First-principles data

LaMgPd in P-62m was studied in r²SCAN, where its electrons per atom (filled shells, La 5d) equals 2.4, its band centre from the Fermi level (filled shells, La 5d) equals -1.91 eV, its electrons per atom (filled shells, La 4f) equals 0.2, its band centre from the Fermi level (filled shells, La 4f) equals -1.83 eV, its electrons per atom (filled shells, Pd 4d) equals 9.4 and its band centre from the Fermi level (filled shells, Pd 4d) equals -3.32 eV.
YMg2Au4Al in R-3m was studied in r²SCAN, where its electrons per atom (filled shells, Y 4d) equals 2.3, its band centre from the Fermi level (filled shells, Y 4d) equals -2.44 eV, its electrons per atom (filled shells, Au 5d) equals 9.7, its band centre from the Fermi level (filled shells, Au 5d) equals -5.25 eV, its electrons per atom (filled shells, Al 3p) equals 2.8 and its band centre from the Fermi level (filled shells, Al 3p) equals -4.20 eV.
CuMg2Cl6 in C2/m was studied in r2SCAN+U+rVV10, where its electrons per atom (filled shells, Cu 3d) equals 9.3, its band centre from the valence band top (filled shells, Cu 3d) equals -3.79 eV, its electrons per atom (filled shells, Cl 3p) equals 5.7 and its band centre from the valence band top (filled shells, Cl 3p) equals -2.47 eV.
CsPuSiS4 in P-1 was studied in r2SCAN+rVV10, where its electrons per atom (filled shells, Cs 5p) equals 6.0, its band centre from the valence band top (filled shells, Cs 5p) equals -8.45 eV, its electrons per atom (filled shells, Pu 6d) equals 1.9, its electrons per atom (filled shells, Pu 5f) equals 5.3, its band centre from the valence band top (filled shells, Pu 5f) equals -0.63 eV and its electrons per atom (filled shells, Si 3p) equals 2.2.
Mn2Al3 in I4/mmm was studied in r²SCAN, where its electrons per atom (filled shells, Mn 3d) equals 5.8, its band centre from the Fermi level (filled shells, Mn 3d) equals -2.39 eV, its electrons per atom (filled shells, Al 3p) equals 2.3 and its band centre from the Fermi level (filled shells, Al 3p) equals -3.95 eV.
K2BaPuBr8 in P2/m was studied in r2SCAN+U, where its electrons per atom (filled shells, K 3p) equals 6.0, its band centre from the valence band top (filled shells, K 3p) equals -12.38 eV, its electrons per atom (filled shells, Ba 5p) equals 6.0, its band centre from the valence band top (filled shells, Ba 5p) equals -11.79 eV, its electrons per atom (filled shells, Pu 6d) equals 2.2 and its electrons per atom (filled shells, Pu 5f) equals 4.9.
Within r2SCAN+rVV10, Sr5PbBr12 in C2/m is found to have an electrons per atom (filled shells, Pb 6s) of 2.0, a band centre from the valence band top (filled shells, Pb 6s) of -6.21 eV, an electrons per atom (filled shells, Pb 6p) of 1.4, an electrons per atom (filled shells, Br 4p) of 5.7 and a band centre from the valence band top (filled shells, Br 4p) of -1.46 eV.
LaAu2Al4Ge in P4/nmm was studied in r²SCAN, where its electrons per atom (filled shells, Al 3p) equals 2.2, its band centre from the Fermi level (filled shells, Al 3p) equals -4.09 eV, its electrons per atom (filled shells, Ge 4s) equals 1.3, its band centre from the Fermi level (filled shells, Ge 4s) equals -9.23 eV, its electrons per atom (filled shells, Ge 4p) equals 3.1 and its band centre from the Fermi level (filled shells, Ge 4p) equals -3.45 eV.
SrLaB12 in Fm-3m was studied in r²SCAN, where its electrons per atom (filled shells, La 5d) equals 1.6, its band centre from the Fermi level (filled shells, La 5d) equals -4.64 eV, its electrons per atom (filled shells, La 4f) equals 0.2, its band centre from the Fermi level (filled shells, La 4f) equals -2.92 eV, its electrons per atom (filled shells, B 2p) equals 2.5 and its band centre from the Fermi level (filled shells, B 2p) equals -5.40 eV.
Within r2SCAN+rVV10, C7H7N3O in P21/c is found to have an electrons per atom (filled shells, C 2p) of 2.8, a band centre from the valence band top (filled shells, C 2p) of -4.79 eV, an electrons per atom (filled shells, H 1s) of 0.6, a band centre from the valence band top (filled shells, H 1s) of -5.55 eV, an electrons per atom (filled shells, O 2p) of 4.7 and a band centre from the valence band top (filled shells, O 2p) of -3.47 eV.
Within r2SCAN+rVV10, C14H16N6O2 in Cc is found to have an electrons per atom (filled shells, C 2p) of 2.7, a band centre from the valence band top (filled shells, C 2p) of -4.83 eV, an electrons per atom (filled shells, H 1s) of 0.6, a band centre from the valence band top (filled shells, H 1s) of -5.38 eV, an electrons per atom (filled shells, O 2p) of 4.5 and a band centre from the valence band top (filled shells, O 2p) of -3.98 eV.
Within r²SCAN, NbV8W3 in P3m1 is found to have an electrons per atom (filled shells, Nb 4d) of 4.3, a band centre from the Fermi level (filled shells, Nb 4d) of -2.04 eV, an electrons per atom (filled shells, V 3d) of 4.0, a band centre from the Fermi level (filled shells, V 3d) of -1.75 eV, an electrons per atom (filled shells, W 5d) of 4.9 and a band centre from the Fermi level (filled shells, W 5d) of -2.28 eV.
Within r2SCAN+U, BaCo2V2O8 in I41/acd is found to have an electrons per atom (filled shells, O 2p) of 5.0 and a band centre from the valence band top (filled shells, O 2p) of -2.95 eV.
Within r2SCAN+rVV10, K3Pm3NpS8 in R-3m is found to have an electrons per atom (filled shells, S 3p) of 4.8 and a band centre from the valence band top (filled shells, S 3p) of -2.00 eV.
LaCrSb3 in Pbcm was studied in r2SCAN+rVV10, where its electrons per atom (filled shells, Sb 5s) equals 1.6, its band centre from the Fermi level (filled shells, Sb 5s) equals -9.41 eV, its electrons per atom (filled shells, Sb 5p) equals 3.4 and its band centre from the Fermi level (filled shells, Sb 5p) equals -2.84 eV.
TlZnInF6 in Imma was studied in r²SCAN, where its electrons per atom (filled shells, Tl 6s) equals 1.9, its band centre from the valence band top (filled shells, Tl 6s) equals -2.43 eV, its electrons per atom (filled shells, Tl 6p) equals 0.3, its band centre from the valence band top (filled shells, Tl 6p) equals -2.70 eV, its electrons per atom (filled shells, Zn 3d) equals 10 and its band centre from the valence band top (filled shells, Zn 3d) equals -2.99 eV.
PrAsTe in Pnma was studied in r2SCAN+rVV10, where its electrons per atom (filled shells, Pr 5d) equals 2.1, its electrons per atom (filled shells, As 4s) equals 1.7, its band centre from the valence band top (filled shells, As 4s) equals -10.55 eV, its electrons per atom (filled shells, As 4p) equals 3.4, its band centre from the valence band top (filled shells, As 4p) equals -2.78 eV and its electrons per atom (filled shells, Te 5s) equals 1.7.
Mn4Pd5Cu in Pmmm was studied in r²SCAN, where its electrons per atom (filled shells, Mn 3d) equals 5.4, its band centre from the Fermi level (filled shells, Mn 3d) equals -3.38 eV, its electrons per atom (filled shells, Pd 4d) equals 9.4, its band centre from the Fermi level (filled shells, Pd 4d) equals -3.22 eV, its electrons per atom (filled shells, Cu 3d) equals 9.8 and its band centre from the Fermi level (filled shells, Cu 3d) equals -2.16 eV.
K2CoBr2F2 in C2/m was studied in r2SCAN+U, where its electrons per atom (filled shells, F 2p) equals 5.8 and its band centre from the valence band top (filled shells, F 2p) equals -2.96 eV.
CdBeSe2 in Pmc21 was studied in r²SCAN, where its electrons per atom (filled shells, Cd 4d) equals 10, its band centre from the valence band top (filled shells, Cd 4d) equals -8.18 eV, its electrons per atom (filled shells, Se 4p) equals 4.8 and its band centre from the valence band top (filled shells, Se 4p) equals -2.58 eV.
Within r²SCAN, Y3Sc4Rh4 in Immm is found to have an electrons per atom (filled shells, Y 4d) of 2.0, a band centre from the Fermi level (filled shells, Y 4d) of -2.24 eV, an electrons per atom (filled shells, Sc 3d) of 1.8, a band centre from the Fermi level (filled shells, Sc 3d) of -2.08 eV, an electrons per atom (filled shells, Rh 4d) of 8.5 and a band centre from the Fermi level (filled shells, Rh 4d) of -2.77 eV.
Within r²SCAN, CoPd12Sn3 in P4/mmm is found to have an electrons per atom (filled shells, Sn 5p) of 2.4 and a band centre from the Fermi level (filled shells, Sn 5p) of -4.27 eV.
ScRh2Si in Cmcm was studied in r²SCAN, where its electrons per atom (filled shells, Sc 3d) equals 1.8, its band centre from the Fermi level (filled shells, Sc 3d) equals -2.44 eV, its electrons per atom (filled shells, Rh 4d) equals 8.4, its band centre from the Fermi level (filled shells, Rh 4d) equals -2.88 eV, its electrons per atom (filled shells, Si 3p) equals 2.7 and its band centre from the Fermi level (filled shells, Si 3p) equals -4.22 eV.
RbAlTe2 in I4/mcm was studied in r2SCAN+rVV10, where its electrons per atom (filled shells, Rb 4p) equals 6.0, its band centre from the valence band top (filled shells, Rb 4p) equals -10.99 eV, its electrons per atom (filled shells, Al 3p) equals 1.8, its electrons per atom (filled shells, Te 5s) equals 1.7, its band centre from the valence band top (filled shells, Te 5s) equals -10.19 eV and its electrons per atom (filled shells, Te 5p) equals 4.7.
Within r²SCAN, KAgPd2F8 in P2/m is found to have an electrons per atom (filled shells, F 2p) of 5.6 and a band centre from the valence band top (filled shells, F 2p) of -3.88 eV.
Within r²SCAN, Rb2SrOs2O7 in I4/mmm is found to have an electrons per atom (filled shells, Rb 4p) of 5.9, a band centre from the valence band top (filled shells, Rb 4p) of -10.68 eV, an electrons per atom (filled shells, Os 5d) of 5.4, a band centre from the valence band top (filled shells, Os 5d) of -4.78 eV, an electrons per atom (filled shells, O 2p) of 5.0 and a band centre from the valence band top (filled shells, O 2p) of -4.13 eV.
Sr2RhCu3Ge4 in P-4m2 was studied in r²SCAN, where its electrons per atom (filled shells, Rh 4d) equals 8.5, its band centre from the Fermi level (filled shells, Rh 4d) equals -2.66 eV, its electrons per atom (filled shells, Cu 3d) equals 9.7, its band centre from the Fermi level (filled shells, Cu 3d) equals -3.43 eV, its electrons per atom (filled shells, Ge 4s) equals 1.6 and its band centre from the Fermi level (filled shells, Ge 4s) equals -8.65 eV.
Within r2SCAN+rVV10, C22H16CoN14S2 in P-1 is found to have an electrons per atom (filled shells, Co 3d) of 7.2, a band centre from the valence band top (filled shells, Co 3d) of -1.96 eV, an electrons per atom (filled shells, C 2p) of 2.4, a band centre from the valence band top (filled shells, C 2p) of -5.99 eV, an electrons per atom (filled shells, N 2p) of 3.1 and a band centre from the valence band top (filled shells, N 2p) of -5.19 eV.
Within r²SCAN, Cu6ZnIn in P-6m2 is found to have an electrons per atom (filled shells, In 5p) of 3.0 and a band centre from the Fermi level (filled shells, In 5p) of -3.96 eV.
La3Ga2Ge4 in C2/m was studied in r²SCAN, where its electrons per atom (filled shells, Ga 4p) equals 2.0, its band centre from the Fermi level (filled shells, Ga 4p) equals -3.42 eV, its electrons per atom (filled shells, Ge 4s) equals 1.3, its band centre from the Fermi level (filled shells, Ge 4s) equals -9.17 eV, its electrons per atom (filled shells, Ge 4p) equals 2.7 and its band centre from the Fermi level (filled shells, Ge 4p) equals -3.44 eV.
La2Ni7Ga12 in P-6 was studied in r²SCAN, where its electrons per atom (filled shells, Ga 4s) equals 1.1, its band centre from the Fermi level (filled shells, Ga 4s) equals -6.82 eV, its electrons per atom (filled shells, Ga 4p) equals 2.2 and its band centre from the Fermi level (filled shells, Ga 4p) equals -3.88 eV.
K2OsO2Cl4 in I4/mmm was studied in r²SCAN, where its electrons per atom (filled shells, K 3p) equals 6.0, its band centre from the valence band top (filled shells, K 3p) equals -12.30 eV, its electrons per atom (filled shells, Os 5d) equals 5.4, its band centre from the valence band top (filled shells, Os 5d) equals -4.21 eV, its electrons per atom (filled shells, O 2p) equals 4.6 and its band centre from the valence band top (filled shells, O 2p) equals -3.10 eV.